Calculated properties

Q: What does DFT-r2SCAN give for Tl2BaTe2 (R-3m)?
A: The total magnetic moment is 0.00 μB per formula unit.

Task: estimate the HSE06+D3 result for orthorhombic Si2Se (P21212, No. 18).
Answer: total magnetic moment 0.00 μB per formula unit